With r2SCAN+rVV10 shifted to the HSE06 gap, we obtain for triclinic C₁₂H₁₀N₂O₄S [P1̄, triclinic] a zero-frequency electronic refractive index of 1.83, a high-frequency relative permittivity of 3.37, a real part of the complex refractive index at 589 nm of 1.91, an optical birefringence (λ → ∞) of 0.257, a birefringence (λ = 589 nm) of 0.306 and a V_d of 13.
With r2SCAN+rVV10, we obtain for the monoclinic C₆H₈MnO₄ (111̄) surface [C2/c, monoclinic] (terminated by H over H and MnHO) an energy separation of unfilled surface states below the conduction-band bottom of 0.11 eV and a direction-averaged surface stress (tensile positive) of 0.0 N/m.